DFT results

Q: What does r²SCAN give for monoclinic Y₂MoO₆ (010) in C2/c (2 O termination above 2 O, 2 O and Y, from the bulk band edges)?
A: The surface ionization energy is 7.09 eV.

Q: What does B3LYP give for HfSn3SSe7 in P3m1 (+2.4% biaxial strain in the (0001) plane)?
A: The calculated smallest direct gap is 1.794 eV.